With DFT-LDA, we obtain for orthorhombic ZnAu₂GeS₂Se₂ (space group Fmm2, orthorhombic) a cell volume V of 714.4 Å³, a number of formula units Z of 4 and a volume per atom of 22.33 Å³. Calculations on cubic RuNb₃ (space group Fm3̄m, cubic) with DFT (PBEsol) yield a conventional cell volume of 260.1 Å³ and a number of formula units Z of 4. Calculations on ZrTe2 (space group P-3m1) with PBE+D3(BJ) yield a volume of the conventional unit cell (Z = 1) of 85.12 Å³ and a volume per atom of 28.37 Å³. With EAM (force field), we obtain for Zr4CoNi (space group I422) a volume of the unit cell (Z = 2) of 215.7 Å³ and a volume per atom of 17.98 Å³. With DFT (PBE), we obtain for tetragonal Ga₆TaY (space group I4mm, tetragonal) a conventional cell volume of 287.0 Å³ and a number of formula units Z of 2. With r2SCAN meta-GGA, we obtain for tetragonal La₃O₄Cl (space group P4/mmm, tetragonal) a volume of the unit cell (Z = 1) of 156.0 Å³. With r2SCAN meta-GGA, we obtain for tetragonal CdCaSi₂N₄ (space group I4̄, tetragonal) a unit cell volume (16 atoms) of 191.1 Å³. Calculations on monoclinic RuRb₄O₄ (space group C2/m, monoclinic) with MACE-MPA-0 (machine-learned potential) yield a unit cell volume (18 atoms) of 402.9 Å³. Calculations on trigonal Nb₂SSe₃ (space group P3m1, trigonal) with GFN1-xTB (tight binding) yield a unit cell volume of 103.3 Å³ and a number of formula units Z of 1. With SevenNet-0 (machine-learned potential), we obtain for trigonal HfGa₂CdO₆ (space group P3̄m1, trigonal) a volume of the unit cell of 121.9 Å³ and a number of atoms in the cell of 10. With r2SCAN meta-GGA, we obtain for orthorhombic CrN (space group Pnma, orthorhombic) a unit cell volume of 64.94 Å³ and a number of formula units Z of 4. Calculations on triclinic In₂ZnS₂TeSe (space group P1, triclinic) with r2SCAN meta-GGA yield a unit cell volume (7 atoms) of 193.1 Å³. Calculations on cubic Sn₄As₃ (space group I4̄3d, cubic) with r2SCAN+rVV10 yield a unit-cell volume of 680.4 Å³ and a number of atoms in the cell of 28. With DFT (PBEsol), we obtain for hexagonal Nb₅TaN₆ (space group P6̄, hexagonal) a conventional cell volume (Z = 1) of 134.3 Å³ and a volume per atom of 11.19 Å³. Calculations on hexagonal SnPtGd (space group P6̄2m, hexagonal) with r2SCAN meta-GGA yield a cell volume (Z = 3) of 198.2 Å³ and a volume per atom of 22.02 Å³. With r2SCANh, we obtain for trigonal PdK₂F₆ (space group P3̄m1, trigonal) a volume of the unit cell (Z = 1) of 129.4 Å³. Calculations on InAsO3 (space group Pnma) with r2SCAN meta-GGA yield a unit cell volume (20 atoms) of 250.4 Å³. With DFT (PBEsol), we obtain for NiRh3Al6 (space group Amm2) a volume of the conventional unit cell of 268.1 Å³, a number of formula units Z of 2 and a volume per atom of 13.41 Å³. Calculations on Ni3SbSn2 (space group P6/mmm) with r2SCAN meta-GGA yield a cell volume V of 102.8 Å³ and a number of atoms in the cell of 6. With SevenNet-l3i5 (machine-learned potential), we obtain for cubic AgNaO (space group F4̄3m, cubic) a cell volume V of 185.8 Å³ and a number of atoms in the cell of 12. Calculations on CdTe with B3LYP yield a cell volume V of 298.2 Å³ and a number of formula units Z of 4. With DFT (PBEsol), we obtain for monoclinic Nb₅TaN₃ (space group Cm, monoclinic) a unit cell volume (18 atoms) of 237.2 Å³. With PET-MAD-S 1.6 (machine-learned potential), we obtain for ZnInAlO4 (space group R3m) a conventional cell volume (hexagonal axes, Z = 3) of 234.6 Å³. With r2SCAN meta-GGA, we obtain for cubic InPdPtSc (space group F4̄3m, cubic) a unit-cell volume of 279.1 Å³, a number of formula units Z of 4 and a volume per atom of 17.45 Å³. Calculations on GdAu2Si2 (space group P4/nmm) with PET-OMat-S (machine-learned potential) yield a cell volume of 191.7 Å³, a number of atoms in the cell of 10 and a volume per atom of 19.17 Å³. With BEEF-vdW, we obtain for Rb2AuBr (space group P4/mmm) a unit cell volume (Z = 1) of 155.8 Å³. With HSE06 hybrid DFT, we obtain for Ni2Cu2Al3 (space group I4mm) a unit-cell volume of 171.3 Å³ and a number of formula units Z of 2. Calculations on orthorhombic MoW₂TaN₄ (space group Amm2, orthorhombic) with HSE12s yield a unit-cell volume (Z = 2) of 161.3 Å³. With r2SCAN meta-GGA, we obtain for Hf3CN2 (space group P-3m1) a volume of the conventional unit cell (6 atoms) of 71.52 Å³. With DFT (PBE), we obtain for spinel Cr₂MnS₄ (remark: not the ground state) a volume of the conventional unit cell (56 atoms) of 1037 Å³. Calculations on double perovskite OsLa₂LiO₆ with SevenNet-0 (machine-learned potential) yield a cell volume V of 257.1 Å³ and a number of atoms in the cell of 20. With HSE06 hybrid DFT, we obtain for SiN (space group Pnnm) a cell volume of 99.43 Å³, a number of formula units Z of 4 and a volume per atom of 12.43 Å³.